DFT results

Within r2SCAN, from the Fermi surface, B33 ZrAl is found to have a mean plasma frequency of 4.50 eV.

Nb4NiSi (space group P4/mcc) was studied in r2SCAN, from the Fermi surface, where its mean plasma frequency equals 2.66 eV.

Mg6Ni16P7 (space group Fm-3m) was studied in r2SCAN, from the Fermi surface, where its mean plasma frequency equals 3.45 eV.

ThPtAl (space group No. 189) was studied in r2SCAN, from the Fermi surface, where its mean plasma frequency equals 2.72 eV.

Na3Cu4Se4 (space group No. 10) was studied in r2SCAN+rVV10, from the Fermi surface, where its mean plasma frequency equals 2.27 eV.

La2RuCuI (space group No. 160) was studied in r2SCAN, from the Fermi surface, where its mean plasma frequency equals 1.98 eV.

Within r2SCAN, from the Fermi surface, MoP3 (space group Pnma) is found to have a mean plasma frequency of 2.71 eV.

Ho2Sb5 (space group No. 11) was studied in r2SCAN+rVV10, from the Fermi surface, where its mean plasma frequency equals 1.81 eV.